First-principles data

Within r²SCAN, double perovskite Sr2YSbO6 (temperature: 300) is found to have a largest principal value of the r2SCAN BTE lattice thermal conductivity tensor at 300 K of 3.57 W/mK, an isotopically pure average lattice thermal conductivity at 300 K (r2SCAN, BTE) of 3.37 W/mK, a four-phonon scattering fraction for heat-carrying modes at 300 K from the Boltzmann transport equation with r2SCAN of 10.0 %, a phonon MFP at 50% of cumulative κL at 300 K from the Boltzmann transport equation with r2SCAN of 32.0 nm, a phononic thermal conductivity κph parallel to the crystallographic a axis at 300 K from the BTE at the r2SCAN level of 3.24 W/mK and a lattice thermal conductivity along the b axis at 300 K (BTE, r2SCAN) of 3.29 W/mK.
Within r²SCAN, MgZn2P2 (No. 164) (temperature: 300) is found to have a largest principal value of the r2SCAN BTE lattice thermal conductivity tensor at 300 K of 3.81 W/mK, an isotopically pure average lattice thermal conductivity at 300 K (r2SCAN, BTE) of 3.46 W/mK, a four-phonon scattering fraction for heat-carrying modes at 300 K from the Boltzmann transport equation with r2SCAN of 10.0 %, a phonon MFP at 50% of cumulative κL at 300 K from the Boltzmann transport equation with r2SCAN of 19.8 nm, a phononic thermal conductivity κph parallel to the crystallographic a axis at 300 K from the BTE at the r2SCAN level of 3.81 W/mK and a lattice thermal conductivity along the b axis at 300 K (BTE, r2SCAN) of 3.81 W/mK.
NbI2Br2 (No. 71) was studied in r2SCAN+rVV10, where its largest principal value of the r2SCAN BTE lattice thermal conductivity tensor at 300 K equals 2.62 W/mK.
CsErZnTe3 (Cmcm) was studied in r2SCAN+rVV10, where its largest principal value of the r2SCAN BTE lattice thermal conductivity tensor at 300 K equals 1.90 W/mK.
Within r²SCAN, MgAl2O4 (P4122) is found to have a largest principal value of the r2SCAN BTE lattice thermal conductivity tensor at 300 K of 47.70 W/mK.
AlSiO3 (No. 162) was studied in r2SCAN+rVV10, where its largest principal value of the r2SCAN BTE lattice thermal conductivity tensor at 300 K equals 72.29 W/mK.
LaZnSbO (No. 129) was studied in r²SCAN, where its largest principal value of the r2SCAN BTE lattice thermal conductivity tensor at 300 K equals 4.80 W/mK.
In3GaP4 (No. 215) was studied in r²SCAN, where its largest principal value of the r2SCAN BTE lattice thermal conductivity tensor at 300 K equals 49.12 W/mK.